Pnma CuSbS2(100) on R-3m Sb2Te3(0001); r2SCAN+rVV10; work of separation per unit area 0.26 J/m2; minimum atom–atom distance between film and substrate 3.46 Å; interface dipole potential 0.40 eV
monoclinic Ag3Au4In2 (C2/m, #12); r2SCAN (remark: metallic, and in good metals electrons carry most of the heat); Pugh's ratio B/G 5.86; longitudinal speed of sound 3.19 km s⁻¹; shear-wave speed cs 1.19 km s⁻¹; mean sound velocity vm 1.35 km s⁻¹; Debye temperature 153 K; κph,min 0.45 W/mK
monoclinic TlCdVBr6 (C2, #5); r2SCAN+U+rVV10; energy above the convex hull 50 meV/atom; density ρ 4.90 g cm⁻³; formation energy per atom including spin-orbit coupling -0.967 eV atom⁻¹
TiRhAs (F-43m); r2SCAN + spin-orbit coupling (remark: The undoped crystal's own electrons and holes change the coefficient by 10 μV/K or more up to 10¹⁸ per cm³ at 900 K, and the second set's often at heavier doping and lower temperature too. Those values hang on the gap, and on giving electrons and holes the same relaxation time. r2SCAN usually makes a gap too narrow. HSE06 gives these bands a gap of 1.59 eV); intrinsic Seebeck coefficient at 600 K with DOS scattering -225 μV K⁻¹; intrinsic Seebeck coefficient at 900 K with DOS scattering -38 μV K⁻¹
BaYBSe4 (P21/m); r2SCAN and r2SCAN+rVV10 (remark: has imaginary modes); electronic contribution to the dielectric constant 6.22; n 2.49; birefringence Δn 0.127; electronic zero-frequency reflectivity R(0) 0.183; electronic dipole polarizability 26.5 Å³ per formula unit; frequency of the highest polar LO mode 584 cm⁻¹
AgZnFeF6 (P-31c), at 300 K; r2SCAN+U; median mean free path Λ of thermal energy carriers 6.1 nm; thermal-conductivity-weighted median phonon group velocity 1.8 km s⁻¹; median relaxation time τ of the heat carriers 3.4 ps
monoclinic CaFe2F10 (Pc, #7); r2SCAN+U shifted to the HSE06 gap; photon energy at which the direct absorption coefficient reaches 1 μm⁻¹ 3.11 eV; computed absorption threshold measured from the band-gap energy 0.20 eV; photon energy at which the direct absorption coefficient reaches 10 μm⁻¹ 4.48 eV; direct absorption coefficient at 589 nm 0.00 per μm; η_max of an ideal 0.5 μm thick solar cell (direct transitions only) 2.1 %
monoclinic LiAcMgSe3 (P21/m, #11); r2SCAN shifted to the HSE06 gap; computed absorption threshold measured from the band-gap energy 0.62 eV; photon energy at which the direct absorption coefficient reaches 10 μm⁻¹ 3.70 eV; direct absorption coefficient at 589 nm 0.00 per μm; η_max of an ideal 0.5 μm thick solar cell (direct transitions only) 4.4 %